crystal & symmetry & method & remark & result \\
\hline
Ta$_{2}$Zr$_{4}$Si$_{4}$C & C2/m & r2SCAN & - & unit cell volume 411.5 Å³; number of atoms in the cell 22 \\
rhombohedral CrBr$_{3}$ & - & HSE06+D3 & D3 may have made this false & unit-cell volume (hexagonal axes) 611.3 Å³; number of atoms in the cell 24 \\